Computed values

## Y2ScSb2 (space group P4/mbm)
r²SCAN+rVV10 results
B_0: 72 GPa

## orthorhombic AlIn2BAs4 (space group Amm2)
TASK results
calculated band-gap energy: 0.22 eV